K7TaS6O24 (space group R-3) | r2SCAN | stiffness coefficient c15: 6.1 GPa